First-principles data

NbSb2 (I4/mcm)
functional: DFT (r2SCAN)
Sb quadrupolar coupling magnitude: 165 MHz
highest ν_NQR(Sb): 44.5 MHz

Cs3LiCu2Br8 (C2/m, monoclinic)
functional: r2SCAN+U+rVV10
Cu quadrupolar coupling magnitude: 74.6 MHz
highest ν_NQR(Cu): 40.8 MHz

C4H4Cl6Ga2N2 (P21/c, monoclinic)
functional: r2SCAN+rVV10
N quadrupolar coupling magnitude: 2.86 MHz
highest ν_NQR(N): 2.41 MHz

BaPd2Al (P63/mmc)
functional: DFT (r2SCAN)
Pd quadrupolar coupling magnitude: 121 MHz
highest ν_NQR(Pd): 36.4 MHz
principal EFG component Vzz at the Al site: 3.24 ×10²¹ V/m²
electric field gradient asymmetry η at the aluminum nucleus: 0.00
Al quadrupolar coupling magnitude: 11.5 MHz
highest ν_NQR(Al): 3.44 MHz

hexagonal CsNiF3 (P63/mmc, hexagonal)
functional: r2SCAN+U
Ni quadrupolar coupling magnitude: 1.28 MHz
highest ν_NQR(Ni): 0.641 MHz
principal EFG component Vzz at the F site: -6.22 ×10²¹ V/m²
electric field gradient asymmetry η at the fluorine nucleus: 0.02

K3GaBi2 (Ibam, orthorhombic)
functional: r2SCAN+rVV10
Bi quadrupolar coupling magnitude: 563 MHz
highest ν_NQR(Bi): 92.4 MHz

BaCu2ZrS4 (I222, orthorhombic)
functional: DFT (r2SCAN)
Cu quadrupolar coupling magnitude: 46.6 MHz
highest ν_NQR(Cu): 23.3 MHz
principal EFG component Vzz at the Zr site: -3.35 ×10²¹ V/m²
electric field gradient asymmetry η at the zirconium nucleus: 0.18
Zr quadrupolar coupling magnitude: 14.2 MHz
highest ν_NQR(Zr): 4.24 MHz

NiPt2B (Pnma)
functional: DFT (r2SCAN)
B quadrupolar coupling magnitude: 0.560 MHz
highest ν_NQR(B): 0.285 MHz

KLiBeH4 (P21/m, monoclinic)
functional: DFT (r2SCAN)
Li quadrupolar coupling magnitude: 0.080 MHz
highest ν_NQR(Li): 0.041 MHz
principal EFG component Vzz at the Be site: 0.148 ×10²¹ V/m²
electric field gradient asymmetry η at the beryllium nucleus: 0.98
Be quadrupolar coupling magnitude: 0.189 MHz
highest ν_NQR(Be): 0.109 MHz

NiPdGa2 (P21, monoclinic)
functional: DFT (r2SCAN)
Pd quadrupolar coupling magnitude: 16.1 MHz
highest ν_NQR(Pd): 4.38 MHz

MgZr5Al3 (P63/mcm, hexagonal)
functional: DFT (r2SCAN)
Al quadrupolar coupling magnitude: 4.58 MHz
highest ν_NQR(Al): 1.33 MHz

Ti2SbP (P63/mmc, hexagonal)
functional: DFT (r2SCAN)
Sb quadrupolar coupling magnitude: 121 MHz
highest ν_NQR(Sb): 36.2 MHz
principal EFG component Vzz at the P site: 0.72 ×10²¹ V/m²
electric field gradient asymmetry η at the phosphorus nucleus: 0.00